Calculated properties

r2SCAN meta-GGA predicts that Co2GaGe (P4/mmm) has a reflectance dip wavelength of 720 nm and a R_min at the reflectivity dip of 42 %.

r2SCAN meta-GGA gives Zr₂CSb (No. 166) a reflectance dip wavelength of 440 nm and a R_min at the reflectivity dip of 38 %.

r2SCAN meta-GGA predicts that CuPt₃Y₄ (No. 6) has a reflectance dip wavelength of 560 nm and a R_min at the reflectivity dip of 43 %.

r2SCAN meta-GGA gives Ta3Nb13 (Amm2) a reflectance dip wavelength of 590 nm and a R_min at the reflectivity dip of 50 %.